{"compound": "Ag3P11", "space_group": "Cm", "system": "-4.5% biaxial (001) strain at constant perpendicular cell length", "method": "PBE0", "theoretical band-gap energy [eV]": 1.95}
{"compound": "LaTaS4", "space_group": "I41/amd", "method": "r2SCAN+rVV10", "occupation n_5d per La atom": 1.7, "occupation n_4f per La atom": 0.2, "mean energy of the filled lanthanum 4f states measured from the valence band edge [eV]": -1.51, "occupation n_5d per Ta atom": 3.6, "occupation n_3p per S atom": 4.6, "mean energy of the filled sulfur 3p states measured from the valence band edge [eV]": -1.95}
{"compound": "PtZnIn4", "space_group": "P4/mmm", "method": "r2SCAN", "mean imaginary part of the interband dielectric function from 800 to 2500 nm": 35}
{"compound": "LaPdSb2", "space_group": "P4/nmm", "method": "r2SCAN+rVV10", "bare conduction-electron plasma energy E_p [eV]": 3.82, "unscreened plasma energy (minimum over polarisation directions) [eV]": 1.99, "plasmonic quality factor −ε_1/ε_2 at 633 nm": 0.09, "absorptance averaged over the solar spectrum in the opaque limit [%]": 43, "visible light transmittance of a 10 nm film [%]": 37, "mean imaginary part of the interband dielectric function from 800 to 2500 nm": 33}
{"compound": "MnNi2Pd9", "space_group": "P4/mmm", "method": "r2SCAN", "magnetisation μ_0M [T]": 0.64, "spin polarization at the Fermi level [%]": -67}
{"compound": "RbMnBr3", "space_group": "P63/mmc", "method": "r2SCAN+U+rVV10", "magnetic moment per atom [μB per atom]": 0.00}
{"compound": "V3Si–Ga2AsP(110) interface", "method": "r2SCAN", "interfacial energy [J m-2]": 0.97}
{"compound": "Y2(CN2)3", "space_group": "C2/m", "system": "neutral carbon monovacancy, 4i site at (0.33, 0, 0.91), C-rich conditions", "method": "r2SCAN", "unrelaxed formation energy E_f [eV]": 8.12, "total moment difference (final − initial) [μ_B]": 2}
{"compound": "Rh3Zn4", "space_group": "R-3", "method": "r2SCAN", "Rh-site V_zz [×10²¹ V/m²]": 2.58, "EFG asymmetry parameter η at the Rh site": 1}
{"compound": "Ca2Ni2Ge2N", "space_group": "C2/m", "method": "r2SCAN", "C_abs/V of a small sphere in water (400–700 nm) [μm²/μm³]": 23, "C_abs/V of a small sphere in water (700–1350 nm) [μm²/μm³]": 6.9}
{"compound": "SrTiO3", "space_group": "I4/m", "experiment": "SrTiO3 (perovskite, Pm-3m): density = 5.12 g/cm³ (from unit-cell volume)", "method": "r2SCAN", "crystallographic density D_x [g/cm3]": 4.311, "mean nearest-neighbour distance [Å]": 1.943, "lattice parameter along the a axis [Å]": 12.30, "cell parameter along the c axis [Å]": 3.739, "Sr-site bond length averaged over the 5 nearest neighbours [Å]": 2.500}
{"compound": "ZrRhBi", "space_group": "F-43m", "method": "r2SCAN", "average volume of zirconium atoms by Bader partitioning [Å³]": 15.6, "average volume of rhodium atoms by Bader partitioning [Å³]": 22.6, "average volume of bismuth atoms by Bader partitioning [Å³]": 27.6}